{"formula": "amorphous As₂₀Se₄₇.₂S₃₂.₈", "xc": "r²SCAN+D3", "remark": "a learned potential made the glass", "formation energy E_f [eV atom⁻¹]": 0.034}
{"formula": "amorphous Si₀.₄₈Sr₀.₄Ta₀.₁₂O₁.₃₃₄N₀.₂₁₇", "xc": "DFT-r2SCAN", "remark": "a learned potential made the glass", "formation energy E_f [eV atom⁻¹]": -2.830}